First-principles data

When IrTi3Sr4O12 [P4/m] is calculated with r²SCAN, the single-crystal elastic constant C16 is -2.5 GPa.
We ran r2SCAN+rVV10 on In3AsSe2S [Pmn2_1] and found that its single-crystal elastic constant C11 is 76.0 GPa, its single-crystal elastic constant C12 is 8.7 GPa, its single-crystal elastic constant C13 is 21.9 GPa, its single-crystal elastic constant C22 is 58.3 GPa, its single-crystal elastic constant C23 is 22.7 GPa and its single-crystal elastic constant C33 is 40.0 GPa.